Simulation summary

## HfZrO4 (space group P21)
MACE-MPA-0 (machine-learned potential) results
unit cell volume (12 atoms): 138.5 Å³

## AlBr2 (space group C2/m)
r2SCAN+D3(BJ) results
remark: doubtful: it relaxed to a cell whose proportions differ from the given one's by over 8%
volume of the unit cell: 386.0 Å³
number of formula units Z: 4

## chalcopyrite CdGeAs2
DFT (r2SCAN) results
unit-cell volume: 404.2 Å³
number of atoms in the cell: 16

## Re3FeB4 (space group Pm)
DFT (r2SCAN) results
conventional cell volume (Z = 1): 76.99 Å³

## Ge4STe3 (space group R3m)
DFT (r2SCAN) results
conventional cell volume (hexagonal axes): 636.6 Å³
number of formula units Z: 3

## 1T-VSe2
optB86b-vdW results
cell volume V (Z = 1): 59.25 Å³

## InScO3 (space group R3c)
DFT-PBE results
unit cell volume (hexagonal axes, 30 atoms): 378.9 Å³

## HfSn2GeO8 (space group I-42m)
DFT (r2SCAN) results
conventional cell volume (Z = 2): 261.1 Å³

## Au2O3 (space group Fdd2)
DFT (r2SCAN) results
cell volume V (Z = 8): 529.9 Å³
volume per atom: 13.25 Å³

## NaTl2CoCl6 (space group Fm-3m)
r2SCAN+rVV10 results
volume of the unit cell (Z = 4): 943.2 Å³
volume per atom: 23.58 Å³

## V2WO8 (space group Cm)
DFT (r2SCAN) results
unit cell volume (22 atoms): 285.6 Å³
volume per atom: 12.98 Å³

## CuPt-ordered AlGaAs2
PET-OMat-S (machine-learned potential) results
cell volume V (hexagonal axes): 284.1 Å³
number of atoms in the cell: 12

## GaScAl2O6 (space group Imm2)
DFT-PBEsol results
cell volume: 187.0 Å³
number of atoms in the cell: 20

## Ba3BiSnO4 (space group P4/nmm)
DFT (r2SCAN) results
volume of the unit cell (18 atoms): 388.3 Å³

## Ba2YInSe5 (space group Cmc21)
DFT (r2SCAN) results
unit cell volume: 1094 Å³
number of atoms in the cell: 36

## LiLa3SiS7 (space group P63)
DFT (r2SCAN) results
unit cell volume: 540.5 Å³
number of atoms in the cell: 24